Simulation summary

Compound	Symmetry	Functional	Remark	Result
Ni2V2O7	C2/c	HSEsol	not the ground state	unit cell volume (Z = 4) 565.6 Å³
NbCrPdO6	P-421m	r2SCAN	-	volume of the unit cell (Z = 2) 194.2 Å³; volume per atom 10.79 Å³
Ti4S5O	C2	r2SCAN	-	cell volume V 330.6 Å³; number of atoms in the cell 20
Sc2AsTe	R-3m	r2SCAN+rVV10	-	volume of the conventional unit cell (hexagonal axes, Z = 3) 272.4 Å³
CsRb2AsBr6	P21/c	r2SCAN+rVV10	-	cell volume V (20 atoms) 749.6 Å³
Ir7Cr3	C2/m	PBEsol	-	volume of the conventional unit cell (20 atoms) 267.0 Å³
Ca6P2NS	P21/c	r2SCAN	-	unit-cell volume (20 atoms) 470.8 Å³
SiSe2	P-3m1	LDA	-	conventional cell volume 62.00 Å³; number of atoms in the cell 3
BiAgOCl2	P21/m	r2SCAN+rVV10	-	unit cell volume (10 atoms) 193.9 Å³
TaTiO4	Cmc21	r2SCAN	-	cell volume V 297.8 Å³; number of atoms in the cell 24
Ni5AuCo2	I4/mmm	PBEsol	-	unit cell volume (Z = 2) 181.2 Å³
AgLa3N	Pnma	r2SCAN+rVV10	-	unit cell volume 515.0 Å³; number of formula units Z 4